Simulation summary

At the r²SCAN with HSE06 band edges level, a Zr_Nd center in neodymium hydroxysulfate (P2_1/c) (remark: 4f levels left out) shows a transition level above valence band (+1/0) of 4.98 eV, a transition level below conduction band (+1/0) of 2.40 eV, a transition level above valence band (0/-1) of 6.63 eV and a transition level below conduction band (0/-1) of 0.75 eV. According to r²SCAN + spin-orbit coupling, RhPt3 (Pmmm) has a magnetic hardness parameter of 2.59, a bound on the energy product of 32 kJ/m³ and a spin magnetisation of 0.40 T. According to r²SCAN+rVV10, Tl3La2BiS6 (C2/m) has a formation energy of -1.32 eV per atom. At the r2SCAN meta-GGA level, the Al_B-V_B complex in hexagonal boron nitride (remark: Al_B–v_B(0) has rearranged away from the named sites; v_B can rearrange into a lower defect) shows a binding energy (positive if they attract) (Al_B(0) + v_B(0) → Al_B–v_B(0)) of 2.30 eV. According to r²SCAN+rVV10, trichlorosulfonium hexachloroantimonate (C2/m) has an energy above hull of 0.0 meV/atom, a cohesive energy of 2.30 eV/atom, a density of 2.51 g/cm³ and a formation energy with spin-orbit coupling of -0.690 eV/atom. According to PBEsol+SOC, ZrTaGaC (P-3m1) has a density of states within about 0.2 eV of the Fermi level of 0.303 states/eV per atom. At the r²SCAN+D3(BJ) level, WMoS4 (P-6m2) (under uniaxial strain of -3% in the [11-20] direction) shows a mean transverse strain of 0.561 %. At the r2SCAN meta-GGA level, Ca6Mg5Ga (Immm) shows a field gradient Vzz (Ga) of -0.29 ×10²¹ V/m², a field gradient's asymmetry (Ga) of 0.39, a quadrupole coupling size (Ga) of 1.20 MHz and a highest NQR line (Ga) of 0.614 MHz.